Computed values

r2SCAN meta-GGA run on tetragonal FeNa₄O₄ (I-4) finished: density = 2.75 g cm⁻³, cohesive energy (E_coh) = 3.77 eV/atom
r2SCAN meta-GGA run on CsK2As (Fm-3m) finished: density = 3.36 g cm⁻³, E_hull (compound itself excluded from the hull) = 3 meV/atom, cohesive energy (E_coh) = 1.76 eV/atom
r2SCAN meta-GGA run on ReMn2Ir3 (P4/mmm) finished: density = 17.25 g cm⁻³, E_hull (compound itself excluded from the hull) = 31 meV/atom, cohesive energy (E_coh) = 6.28 eV/atom, total density of states (TDOS) at EF = 0.54 per eV per atom
r2SCAN+rVV10 run on tetragonal InCuGeSe₄ (I-4) finished: density = 5.52 g cm⁻³, E_hull (compound itself excluded from the hull) = -7 meV/atom, cohesive energy (E_coh) = 3.54 eV/atom
r2SCAN+rVV10 run on monoclinic CaI₂ (C2/m) finished: density = 3.96 g cm⁻³, E_hull (compound itself excluded from the hull) = 39 meV/atom, cohesive energy (E_coh) = 3.52 eV/atom [experiment: CaI2 (P-3m1): cohesive energy 227.5 kcal/mol (298 K); CaI2 (hexagonal, P-3m1): density 4 g/cm³]
r2SCAN meta-GGA run on rhombohedral MgBi₂Te₄ (R-3m) finished: density = 6.70 g cm⁻³, E_hull (compound itself excluded from the hull) = 21 meV/atom, cohesive energy (E_coh) = 2.67 eV/atom
GGA-PBE run on cubic RbF (Pm-3m) finished: density = 4.210 g cm⁻³, avg. NN distance rNN = 2.991 Å, a = 3.454 Å, minimum pair distance r_min around Rb sites = 2.991 Å [experiment: RbF (NaCl structure, Fm-3m): density 3.8665 g/cm³]
GGA-PBE run on cubic perovskite SrSiO₃, nonmagnetic calculation finished: density = 5.40 g cm⁻³, cohesive energy (E_coh) = 5.80 eV/atom [experiment: SrSiO3 (hexagonal SrSiO3): density 3.65 g/cm³ (single crystal)]
r2SCAN meta-GGA run on tetragonal Pb₂Ni₂HfSc (P-4m2) finished: density = 10.56 g cm⁻³, E_hull (compound itself excluded from the hull) = 15 meV/atom, cohesive energy (E_coh) = 4.65 eV/atom, total density of states (TDOS) at EF = 0.64 per eV per atom
r2SCAN meta-GGA run on orthorhombic Be₂CO₃F₂ (Cmm2) finished: density = 1.96 g cm⁻³, cohesive energy (E_coh) = 5.78 eV/atom
r2SCAN+rVV10 run on rhombohedral SnTl₄BaPo₄ (R-3m) finished: density = 8.25 g cm⁻³, E_hull (compound itself excluded from the hull) = 62 meV/atom, cohesive energy (E_coh) = 2.99 eV/atom
r2SCAN meta-GGA run on Bi12ThO20 (I23) finished: density = 9.31 g cm⁻³, E_hull (compound itself excluded from the hull) = 62 meV/atom, cohesive energy (E_coh) = 4.22 eV/atom
r2SCAN meta-GGA run on NiAs-type FeSb finished: density = 7.99 g cm⁻³, E_hull (compound itself excluded from the hull) = 90 meV/atom, cohesive energy (E_coh) = 3.52 eV/atom, total density of states (TDOS) at EF = 0.51 per eV per atom [experiment: density 8.05 g/cm³ (hexagonal, X-ray diffraction)]
optB86b-vdW run on trigonal Ge₂Sb₂Se₅ (P-3m1) finished: density = 5.78 g cm⁻³, E_hull (compound itself excluded from the hull) = 3 meV/atom
r2SCAN meta-GGA run on hexagonal TaKS₃ (P6₃mc) finished: density = 4.08 g cm⁻³, cohesive energy (E_coh) = 4.81 eV/atom
r2SCAN meta-GGA run on Li3SbS3 (Pna21) finished: density = 2.88 g cm⁻³, E_hull (compound itself excluded from the hull) = -5 meV/atom, cohesive energy (E_coh) = 3.41 eV/atom